Computed values

When Zn<sub>3</sub>Ni<sub>13</sub>O<sub>16</sub> (zinc nickel oxide) (space group P4/mmm, tetragonal) is calculated with r²SCAN+U, the modulus of rigidity is 102 GPa and the modulus of elasticity in tension is 263 GPa.
We ran rVV10 on tetradymite (Bi2Te2S) (space group R-3m) (-2% uniaxial strain along [11-20]) and found that its frequency of the lowest Γ-point optical mode (negative values denote imaginary frequencies) is 35.18 cm⁻¹.